r2SCAN gives Pd3Se [Cmcm] a nearest neighbours (Pd–Se) of 2.41 Å. PBEsol predicts that VAu3 [I4/mmm] (remark: not the ground state) has an elastic constant C12 of 142.2 GPa, an elastic constant C13 of 150.3 GPa, an elastic constant C33 of 197.7 GPa, an elastic constant C44 of 74.08 GPa, a largest spin moment on one atom of 2.007 μB and a Drude plasma energy (mean over directions) of 3.736 eV. r²SCAN+rVV10 shifted to the HSE06 gap gives Cs2SnS3 [C2/m] an onset of direct absorption at 1 per μm of 3.68 eV, a calculated onset above band gap of 0.17 eV, an onset of direct absorption at 10 per μm of 4.03 eV, a direct absorption at 589 nm of 0.00 per μm and an efficiency of an ideal solar cell 0.5 μm thick by direct absorption of 0.6 %. vdW-DF-C09 predicts that LaYAsSb [R3m] has a density of states within about 0.4 eV of the Fermi level of 0.178 states/eV per atom. r²SCAN+rVV10 gives a-HfTaSiOx (Hf:Ta:Si = 55:27:18) (remark: a learned potential made the glass) a mean Born charge (Hf) of 4.99 e, a mean Born charge (O) of -2.30 e, a mean Born charge (Si) of 3.60 e and a mean Born charge (Ta) of 5.63 e. r²SCAN+rVV10 predicts that Pu2SbTe [P4/mmm] has a sizes of spin moments (with spin-orbit coupling, Sb) of 0.14 μB and a net spin moment (with spin-orbit coupling) of 10.63 μB per formula unit. r2SCAN predicts that Pd6PtZn5 [Immm] has a colour CIELAB (L*) of 81, a colour CIELAB (a*) of 0.00, a colour CIELAB (b*) of 3 and a colour CIELAB (C*) of 3. r2SCAN gives MgIn8Ga2 [Cmmm] a nearest neighbours (In–Ga) of 2.88 Å and a nearest neighbours (Mg–In) of 3.14 Å. r²SCAN+D3(BJ) gives CI3F3Si [C2/m] (at 1.5 GPa) a volume of 25.2 Å³ per atom. r2SCAN predicts that AgCu2SiS4 [I-42m] has a nearest neighbours (Si–S) of 2.14 Å, a nearest neighbours (Cu–S) of 2.29 Å and a nearest neighbours (Ag–S) of 2.52 Å. r2SCAN predicts that CaCu2Si8O20 [P-42_1c] has an electron density of states mass of 27 m_e, an effective density of conduction states at 300 K of 3.5e+21 per cm³, a distance to the next conduction band of 0.00 eV, a hole mass of 17 m_e, a hole density of states mass of 17 m_e and an effective density of valence states at 300 K of 1.7e+21 per cm³. PBEsol+D3 predicts that Ga2Au2Sn [P3m1] (remark: doubtful: it includes the strain energy of another functional's geometry) has an energy of formation of -0.06 eV per atom. r²SCAN+rVV10 predicts that amorphous germanium titanium oxide (Ge0.55Ti0.45O2) (remark: a learned potential made the glass) has a density of 3.830 g/cm³, a Young's modulus of 69.395 GPa, a mean coordination of the cations of 4.650, a mean bond length of 1.832 Å and a formation energy of -2.401 eV/atom. r2SCAN gives Ca2ScAlO [P4/mmm] a mean Bader charge (Ca) of 1.29 e, a mean Bader charge (Sc) of 1.33 e, a mean Bader charge (Al) of -2.36 e and a mean Bader charge (O) of -1.55 e. r²SCAN+rVV10 gives AgAuBr4 [C2/c] a field gradient Vzz (Ag) of 2.98 ×10²¹ V/m² and a field gradient's asymmetry (Ag) of 0.10. r²SCAN shifted to the HSE06 gap predicts that FrSeO2F [P2_1/m] has a refractive index at long wavelengths of 1.63, an electronic permittivity of 2.66, a refractive index at 589 nm of 1.65, a birefringence at long wavelengths of 0.144, a birefringence at 589 nm of 0.156 and a Abbe number of 41. PBEsol gives CuAgHgSnS4 [I-4] a lowest optical phonon at the zone centre (negative if imaginary) of 33.86 cm⁻¹. r²SCAN+rVV10 gives Ba3Sr2LaTe6 [C2/m] an elastic constant (C46) of -6.8 GPa. r²SCAN+rVV10 predicts that FrCoAmS3 [Cmcm] has a states at Fermi level with spin-orbit coupling of 0.49 per eV per atom. r²SCAN with the gap of HSE06, with independent particles gives Ca2Sn3O8 [C2/m] a film's extinction coefficient k at 248 nm of 0.08 and a film's refractive index n at 248 nm of 2.11. r2SCAN gives Sr2PdZrO6 [P2_1/c] an electron density of states mass of 2.3 m_e, an effective density of conduction states at 300 K of 8.7e+19 per cm³, a distance to the next conduction band of 0.00 eV, a hole mass of 3.8 m_e, a hole density of states mass of 9.6 m_e and an effective density of valence states at 300 K of 7.5e+20 per cm³. r2SCAN predicts that NiFeSe4 [P2_1/c] has a mean on site force constant (Ni) of 104 N/m, a mean on site force constant (Fe) of 201 N/m and a mean on site force constant (Se) of 161 N/m. r2SCAN gives the (10-2) surface of BaBi2B4O10 [P21/c] (ending in O over B, from the bulk band edges) a surface ionization energy of 5.71 eV. HSE06 gives C12H14CoN4O5Se2 [P-1] a calculated least direct gap of 2.30 eV. r2SCAN gives Ba3ScIn4 [P4/mmm] an absorption of a small sphere in water (400 to 700 nm) of 26 μm²/μm³ and an absorption of a small sphere in water (700 to 1350 nm) of 6.6 μm²/μm³. r2SCAN gives RbEuIrH6 [F-43m] a nearest neighbours (Ir–H) of 1.68 Å, a nearest neighbours (Eu–H) of 2.80 Å and a nearest neighbours (Rb–H) of 2.80 Å. PET-OMat-S (machine-learned potential) predicts that Ir4Ru5 [I4/mmm] has a shear modulus (Hill average) of 209.9 GPa, a Young's modulus (Hill average) of 515.8 GPa, an elastic constant C11 of 630.2 GPa, an elastic constant C12 of 106.2 GPa, an elastic constant C13 of 215.9 GPa and an elastic constant C33 of 517.0 GPa. r²SCAN+rVV10 with HSE06 band edges predicts that an I-for-Se substitution (ISe) in Ga2SbSe4 [P4/nnc] has an emission width at 300 K (hole capture at charge -3) of 0.25 eV. r²SCAN+rVV10 gives Na6Ag7 [R-3m] a density of 5.30 g/cm³, an energy above competing phases of 23 meV/atom, a cohesive energy of 2.24 eV/atom and a states at Fermi level of 0.29 per eV per atom. r²SCAN+rVV10 predicts that rhodium oxyhydroxide [P2_1/m] (nonmagnetic calculation) has a density of 6.10 g/cm³ and a cohesive energy of 4.47 eV/atom. r²SCAN+SOC predicts that holes in BaIn2 [Imma] (remark: The undoped crystal's own electrons and holes change the coefficient by 10 μV/K or more up to 10²¹ per cm³ at 300 K, up to 10²¹ at 600 K and up to 10²¹ at 900 K, and the second set's often at heavier doping and lower temperature too. Those values hang on the overlap, and on giving electrons and holes the same relaxation time. r2SCAN can close a real gap. HSE06 gives these bands no gap) has a Seebeck coefficient at 600 K (doping 1e+18 per cm³) of 3 μV/K, a Seebeck coefficient at 600 K (doping 1e+19 per cm³) of 3 μV/K, a Seebeck coefficient at 600 K (doping 1e+20 per cm³) of 4 μV/K and a Seebeck coefficient at 600 K (doping 1e+21 per cm³) of 16 μV/K. r²SCAN+SOC predicts that holes in 1:2 ordered perovskite barium magnesium niobate has a Seebeck coefficient at 300 K (doping 1e+18 per cm³) of 744 μV/K, a Seebeck coefficient at 300 K (doping 1e+19 per cm³) of 546 μV/K, a Seebeck coefficient at 300 K (doping 1e+20 per cm³) of 349 μV/K and a Seebeck coefficient at 300 K (doping 1e+21 per cm³) of 163 μV/K.